When intermetallic Li4Cd (C2/m) is calculated with DFT (r2SCAN), the E_above_hull is 0.0 meV per atom, the atomisation energy per atom is 1.62 eV/atom, the N(EF) is 0.39 per eV per atom, the bare linear specific-heat coefficient γb is 4.65 mJ/(mol K²) and the crystal density is 2.49 g/cm^3.
We ran PBEsol+DMFT on intermetallic VZn3Ga3 (R-3m) and found that its γ is 4.949 mJ/(mol K²).
We ran a learned potential, harmonic, at constant volume, without any electrons' part, on a structure that the potential relaxed and DFT didn't on Zn3W2O9 (zinc tungsten oxide) (P21/m) and found that its harmonic vibrational heat capacity at T = 298 K using a machine-learning force field (MLFF) is 266 J/(mol K).
We ran r²SCAN+rVV10 on Cs2SrCuBr6 (cesium strontium copper bromide) (P4/mmm) and found that its E_above_hull is 73 meV per atom, its atomisation energy per atom is 3.29 eV/atom, its N(EF) is 0.10 per eV per atom, its bare linear specific-heat coefficient γb is 2.3 mJ/(mol K²) and its crystal density is 4.26 g/cm^3.
When intermetallic La3FeGa5 (P-62m) is calculated with DFT (r2SCAN), the E_above_hull is 183 meV per atom, the atomisation energy per atom is 3.92 eV/atom, the N(EF) is 0.48 per eV per atom, the bare linear specific-heat coefficient γb is 10.26 mJ/(mol K²) and the crystal density is 6.73 g/cm^3.
We ran DFT (r2SCAN) on Mg2IrB6 (magnesium iridium boride) (Pbam) and found that its E_above_hull is 0.0 meV per atom, its atomisation energy per atom is 5.62 eV/atom, its N(EF) is 0.04 per eV per atom, its bare linear specific-heat coefficient γb is 0.90 mJ/(mol K²), its crystal density is 6.02 g/cm^3 and its formation energy with SOC is -0.317 eV/atom.
When Cu2CrS4 (Imma) is calculated with DFT (r2SCAN), the E_above_hull is 83 meV per atom, the atomisation energy per atom is 3.79 eV/atom, the N(EF) is 0.53 per eV per atom, the bare linear specific-heat coefficient γb is 8.75 mJ/(mol K²) and the crystal density is 4.36 g/cm^3.
We ran DFT (r2SCAN) on intermetallic La2PdCu (P21/m) and found that its E_above_hull is 14 meV per atom, its atomisation energy per atom is 4.45 eV/atom, its N(EF) is 0.94 per eV per atom, its bare linear specific-heat coefficient γb is 8.84 mJ/(mol K²) and its crystal density is 7.29 g/cm^3.